According to r2SCAN meta-GGA, tetragonal LaIr2In7 [I4/mmm] has a CIELAB lightness L* of 79, an a* coordinate in CIELAB color space of 4, a colour coordinate b* of 7 and a CIELAB chroma C* of 8. According to r2SCAN meta-GGA, monoclinic MgGa6Sn2 [C2/m] has a CIELAB lightness L* of 94, an a* coordinate in CIELAB color space of 0.00, a colour coordinate b* of 0.00 and a CIELAB chroma C* of 0.00. At the r2SCAN meta-GGA level, Hf2AuB2 [Cmmm] shows a CIELAB lightness L* of 68, an a* coordinate in CIELAB color space of 5, a colour coordinate b* of 2 and a CIELAB chroma C* of 5. According to r2SCAN meta-GGA, tetragonal Y2RuRh [P4/mmm] has a CIELAB lightness L* of 73, an a* coordinate in CIELAB color space of 2, a colour coordinate b* of 8 and a CIELAB chroma C* of 9. At the r2SCAN meta-GGA level, VMoAl [Cmcm] shows a CIELAB lightness L* of 79, an a* coordinate in CIELAB color space of 2, a colour coordinate b* of -1 and a CIELAB chroma C* of 2. At the r2SCAN meta-GGA level, monoclinic La2Pt6P [C2/m] shows a CIELAB lightness L* of 77, an a* coordinate in CIELAB color space of 1, a colour coordinate b* of 5 and a CIELAB chroma C* of 6. According to r2SCAN+rVV10, tetragonal LaCu2Sb2O4S2 [I4/mmm] has a CIELAB lightness L* of 57, an a* coordinate in CIELAB color space of 1, a colour coordinate b* of 3 and a CIELAB chroma C* of 3. At the r2SCAN meta-GGA level, orthorhombic Ti6RhIr [Cmmm] shows a CIELAB lightness L* of 81, an a* coordinate in CIELAB color space of -1, a colour coordinate b* of 9 and a CIELAB chroma C* of 9. According to r2SCAN meta-GGA, orthorhombic Hf3RhN [Cmcm] has a CIELAB lightness L* of 77, an a* coordinate in CIELAB color space of -1, a colour coordinate b* of 8 and a CIELAB chroma C* of 8. At the r2SCAN meta-GGA level, Mg2Rh2As [P4/mbm] shows a CIELAB lightness L* of 75, an a* coordinate in CIELAB color space of 5, a colour coordinate b* of 2 and a CIELAB chroma C* of 5. According to r2SCAN meta-GGA, orthorhombic Nb12IrAu3 [Pmmm] has a CIELAB lightness L* of 85, an a* coordinate in CIELAB color space of 0.00, a colour coordinate b* of 0.00 and a CIELAB chroma C* of 1. According to r2SCAN+rVV10, cubic thulium bismuthide [Fm-3m] has a CIELAB lightness L* of 71, an a* coordinate in CIELAB color space of 0.00, a colour coordinate b* of 0.00 and a CIELAB chroma C* of 0.00. According to r2SCAN meta-GGA, YCuP [P-6m2] has a CIELAB lightness L* of 76, an a* coordinate in CIELAB color space of -2, a colour coordinate b* of 6 and a CIELAB chroma C* of 7. According to r2SCAN+rVV10, monoclinic Au5Bi6 [C2/m] has a CIELAB lightness L* of 88, an a* coordinate in CIELAB color space of 1, a colour coordinate b* of 1 and a CIELAB chroma C* of 1. At the r2SCAN meta-GGA level, tetragonal Ti2AuAl2 [P4/mbm] shows a CIELAB lightness L* of 77, an a* coordinate in CIELAB color space of 2, a colour coordinate b* of 0.00 and a CIELAB chroma C* of 2. At the r2SCAN meta-GGA level, tetragonal Nb5Ge2As [I4/mcm] shows a CIELAB lightness L* of 76, an a* coordinate in CIELAB color space of 1, a colour coordinate b* of 2 and a CIELAB chroma C* of 3. According to r2SCAN meta-GGA, tetragonal MnCu5Sn2 [P4/mmm] has a CIELAB lightness L* of 82, an a* coordinate in CIELAB color space of -1, a colour coordinate b* of 4 and a CIELAB chroma C* of 4. At the r2SCAN+rVV10 level, tetragonal Ba2RhCuN [P4/mmm] shows a CIELAB lightness L* of 75, an a* coordinate in CIELAB color space of 0.00, a colour coordinate b* of 0.00 and a CIELAB chroma C* of 0.00. According to r2SCAN meta-GGA, tetragonal EuAg4In8 [I4/mmm] has a CIELAB lightness L* of 89, an a* coordinate in CIELAB color space of 1, a colour coordinate b* of 0.00 and a CIELAB chroma C* of 1. At the r2SCAN meta-GGA level, tetragonal Y2Pt3AuGe4 [P-4m2] shows a CIELAB lightness L* of 72, an a* coordinate in CIELAB color space of 8, a colour coordinate b* of 1 and a CIELAB chroma C* of 8. According to r2SCAN meta-GGA, tetragonal Y3Ni2Zn [P4/mmm] has a CIELAB lightness L* of 71, an a* coordinate in CIELAB color space of 0.00, a colour coordinate b* of 3 and a CIELAB chroma C* of 3. At the r2SCAN meta-GGA level, monoclinic Sc6PdP2S3 [C2/m] shows a CIELAB lightness L* of 63, an a* coordinate in CIELAB color space of 2, a colour coordinate b* of -2 and a CIELAB chroma C* of 3. At the r2SCAN+rVV10 level, rhombohedral Ba2CuAl [R3m] shows a CIELAB lightness L* of 83, an a* coordinate in CIELAB color space of -5, a colour coordinate b* of 15 and a CIELAB chroma C* of 16. At the r2SCAN meta-GGA level, PdGa2 [Cmce] shows a CIELAB lightness L* of 82, an a* coordinate in CIELAB color space of 5, a colour coordinate b* of 2 and a CIELAB chroma C* of 5.